Computed values

Crystal & Symmetry & Method & Remark & Result \\
\hline
Hf$_{2}$CoCu & Fm-3m & r2SCAN meta-GGA & - & unit-cell volume 255.6 Å³; number of formula units Z 4 \\
Ba$_{10}$CaLa & I4/mmm & DFT (PBEsol) & - & unit cell volume (Z = 2) 1288 Å³ \\
PdFeCo$_{3}$Ni$_{3}$ & P4mm & PET-OMat-S (machine-learned potential) & - & volume of the conventional unit cell (8 atoms) 92.30 Å³ \\
SnCd$_{2}$ZnO$_{4}$ & P3m1 & DFT (PBEsol) & - & volume of the conventional unit cell 123.6 Å³; number of atoms in the cell 8 \\
Ti$_{3}$Sn & Pm-3m & HSE06 hybrid DFT & - & volume of the conventional unit cell (4 atoms) 71.26 Å³ \\
FeInAl2 & I4/mmm & r2SCAN meta-GGA & doubtful & unit cell volume 130.8 Å³; number of formula units Z 2; volume per atom 16.34 Å³ \\
La$_{3}$CoSn & Pm-3m & DFT (PBEsol) & - & conventional cell volume 141.3 Å³; number of formula units Z 1 \\
CaRh$_{2}$B$_{2}$ & Fddd & r2SCAN meta-GGA & - & volume of the conventional unit cell 574.4 Å³; number of formula units Z 8; volume per atom 14.36 Å³ \\